{"formula": "ordered Zr₀.₅Ti₀.₅O₂", "sg": "I4̄m2, #119", "xc": "rigid-ion Morse (force field)", "unit cell volume [Å³]": 155.0, "number of atoms in the cell": 12}
{"formula": "MgP₂O₆ (magnesium metaphosphate)", "sg": "P3̄1m, #162", "xc": "HSE06 hybrid DFT", "unit cell volume (9 atoms) [Å³]": 77.29, "volume per atom [Å³]": 8.588}
{"formula": "AuMnSb", "sg": "I4̄m2, #119", "xc": "r2SCAN meta-GGA", "unit cell volume [Å³]": 132.0, "number of atoms in the cell": 6}
{"formula": "cubic Laves phase LaRh₂", "xc": "r2SCAN meta-GGA", "unit cell volume [Å³]": 447.6, "number of formula units Z": 8, "volume per atom [Å³]": 18.65}
{"formula": "SnPb3CGe3", "sg": "Amm2", "xc": "r2SCAN meta-GGA", "unit cell volume [Å³]": 439.9, "number of atoms in the cell": 16}
{"formula": "CaMg₂AsP", "sg": "P3m1, #156", "xc": "r2SCAN+rVV10", "unit cell volume [Å³]": 111.1, "number of atoms in the cell": 5, "volume per atom [Å³]": 22.21}
{"formula": "Be₂LuN₂Cl", "sg": "P6̄m2, #187", "xc": "PET-MAD-S 1.6+D3(BJ) (machine-learned potential)", "unit cell volume [Å³]": 66.49, "number of formula units Z": 1}
{"formula": "Ca2In", "sg": "P-62m", "xc": "r2SCAN+SOC", "unit cell volume (9 atoms) [Å³]": 296.7, "volume per atom [Å³]": 32.96}
{"formula": "InGa₃N₃Sb", "sg": "P3m1, #156", "xc": "rev-vdW-DF2", "unit cell volume (Z = 1) [Å³]": 127.8}
{"formula": "PrAsS", "sg": "Pnma", "xc": "r2SCAN meta-GGA", "unit cell volume [Å³]": 279.5, "number of atoms in the cell": 12}
{"formula": "CaCu₃PdZn₂", "sg": "Fmm2, #42", "xc": "r2SCAN meta-GGA", "unit cell volume (28 atoms) [Å³]": 423.8}
{"formula": "ZrTa₂C₃", "sg": "P3̄m1, #164", "xc": "DFT (PBEsol)", "unit cell volume (12 atoms) [Å³]": 137.7}
{"formula": "Zr₆B₃N₂", "sg": "C2/m, #12", "xc": "r2SCAN meta-GGA", "unit cell volume (22 atoms) [Å³]": 326.4}
{"formula": "Cu2BeSnS4", "sg": "I-42m", "xc": "r2SCAN meta-GGA", "unit cell volume [Å³]": 293.1, "number of formula units Z": 2, "volume per atom [Å³]": 18.32}
{"formula": "In₂GaNSb₂", "sg": "Imm2, #44", "xc": "DFT (PBE)", "unit cell volume (12 atoms) [Å³]": 297.5, "volume per atom [Å³]": 24.79}
{"formula": "AgGaSeTe", "sg": "Cm, #8", "xc": "DFT (PBEsol)", "unit cell volume [Å³]": 176.8, "number of atoms in the cell": 8}
{"formula": "Sc3Al2BN6", "sg": "P3m1", "xc": "PET-OMAD-S (machine-learned potential)", "unit cell volume [Å³]": 139.3, "number of formula units Z": 1}
{"formula": "SrCaZnAs₂", "sg": "Cmc2₁, #36", "xc": "HSE06 hybrid DFT", "unit cell volume [Å³]": 506.2, "number of formula units Z": 4}
{"formula": "HfZr₂", "sg": "Cmcm, #63", "xc": "r2SCAN meta-GGA", "unit cell volume [Å³]": 277.3, "number of atoms in the cell": 12}
{"formula": "ordered InP₀.₇₅Sb₀.₂₅", "sg": "Amm2, #38", "xc": "r2SCAN meta-GGA", "unit cell volume [Å³]": 447.6, "number of atoms in the cell": 16}
{"formula": "SrGd₂NiO₅", "sg": "Immm, #71", "xc": "rigid-ion Morse (force field)", "unit cell volume (18 atoms) [Å³]": 253.6}
{"formula": "tetragonal lead(II) titanate", "sg": "P4mm, #99", "xc": "DFT (PBE)", "unit cell volume [Å³]": 70.01, "number of atoms in the cell": 5}
{"formula": "TlAsTeO6", "sg": "Imma", "xc": "r2SCAN meta-GGA", "unit cell volume [Å³]": 470.5, "number of atoms in the cell": 36}
{"formula": "ZnAs₂ (zinc diarsenide)", "sg": "P2₁/c, #14", "xc": "BLYP", "unit cell volume [Å³]": 619.7, "number of atoms in the cell": 24}
{"formula": "AgCu₂Pt", "sg": "I4̄m2, #119", "xc": "r2SCAN+SOC", "unit cell volume (8 atoms) [Å³]": 111.5}
{"formula": "PrRu2P2", "sg": "I4/mmm", "xc": "DFT-LDA", "unit cell volume (Z = 2) [Å³]": 159.2, "volume per atom [Å³]": 15.92}
{"formula": "AgC6F5", "sg": "Cmcm", "xc": "r2SCAN+rVV10", "unit cell volume [Å³]": 601.9, "number of atoms in the cell": 48}
{"formula": "Tl4Ba3O5", "sg": "R-3m", "xc": "r2SCAN+rVV10", "unit cell volume (hexagonal axes) [Å³]": 783.4, "number of formula units Z": 3}
{"formula": "BiVCl₆", "sg": "R3̄, #148", "xc": "BEEF-vdW", "unit cell volume (hexagonal axes) [Å³]": 636.3, "number of formula units Z": 3}
{"formula": "Hf₈Zr₈C₁₂F₉", "sg": "P3̄m1, #164", "xc": "r2SCAN meta-GGA", "unit cell volume [Å³]": 477.3, "number of formula units Z": 1}
{"formula": "ordered Mg₀.₅Cd₀.₅Se", "sg": "Fdd2, #43", "xc": "PET-OMat-S (machine-learned potential)", "unit cell volume [Å³]": 907.4, "number of atoms in the cell": 32}
{"formula": "Co9ZnGa2", "sg": "P4/mmm", "xc": "DFT (PBEsol)", "unit cell volume [Å³]": 132.3, "number of atoms in the cell": 12}